Crystal, Symmetry, Case, Method, Remark, Highest optical phonon frequency at Γ [cm^-1]
Ba2YGeS5, "Cmc21, no. 36", -, r2SCAN+rVV10, has imaginary modes; without LO-TO splitting, 364
Ir2In2B, "Immm, no. 71", at 1.5 GPa, r²SCAN, without LO-TO splitting, 620